Simulation summary

## tantalum diselenide (R3m, No. 160)
r2SCAN+rVV10 results
E_exfol: 22.1 meV Å⁻²
E_exfol/atom: 76 meV atom⁻¹
monolayer ionization potential: 5.69 eV

## PbBi2O4 (Cmcm)
optB86b-vdW results
E_exfol: 23.4 meV Å⁻²

## Yb(OH)₂Cl (Pnma, No. 62)
r2SCAN+rVV10 results
E_exfol: 50.5 meV Å⁻²
E_exfol/atom: 91 meV atom⁻¹
monolayer ionization potential: 7.54 eV
monolayer electron affinity: 6.84 eV

## GaTi₄Se₈Cl₃ (P3m1, No. 156)
r2SCAN+rVV10 results
E_exfol: 16.8 meV Å⁻²
exfoliation energy without dispersion correction: 5.3 meV Å⁻²

## Cu3(TeO3)2Br2 (C2/m)
r2SCAN+rVV10 results
E_exfol: 17.0 meV Å⁻²
E_exfol/atom: 38 meV atom⁻¹
monolayer ionization potential: 6.02 eV

## Ti5P2Te4 (R-3m)
r2SCAN+rVV10 results
E_exfol: 23.4 meV Å⁻²
E_exfol/atom: 25 meV atom⁻¹
exfoliation energy from a more stable stacking: 24.1 meV Å⁻²
N(EF) of the monolayer: 0.30 per eV per atom
work function W of the 2D sheet: 5.20 eV

## ThGeTe4 (Cmc21)
r2SCAN+rVV10 results
E_exfol: 22.33 meV Å⁻²

## cadmium chloride (P3̄m1, No. 164)
r2SCAN+rVV10 results
E_exfol: 11.9 meV Å⁻²
E_exfol/atom: 50 meV atom⁻¹
exfoliation energy from a more stable stacking: 12.2 meV Å⁻²
monolayer ionization potential: 8.35 eV
monolayer electron affinity: 3.66 eV

## ScAt3 (C2/m)
r2SCAN+rVV10 results
E_exfol: 13.3 meV Å⁻²
E_exfol/atom: 78 meV atom⁻¹
exfoliation energy from a more stable stacking: 13.9 meV Å⁻²

## NaTaOCl₄ (C2, No. 5)
r2SCAN+rVV10 results
E_exfol: 12.6 meV Å⁻²
E_exfol/atom: 47 meV atom⁻¹
monolayer ionization potential: 8.24 eV

## Sb₂AsS₂ (C2/m, No. 12)
r2SCAN+rVV10 results
E_exfol: 31.9 meV Å⁻²
E_exfol/atom: 144 meV atom⁻¹
monolayer ionization potential: 4.63 eV

## SrCa2Zn2Si2 (R-3m)
r2SCAN+rVV10 results
E_exfol: 63.4 meV Å⁻²
E_exfol/atom: 138 meV atom⁻¹
N(EF) of the monolayer: 0.40 per eV per atom
work function W of the 2D sheet: 3.23 eV
net magnetisation M of the isolated layer: 1.72 μB per formula unit